## HfRuRh₂In₂ (space group P4mm)
r²SCAN results
compression modulus: 183 GPa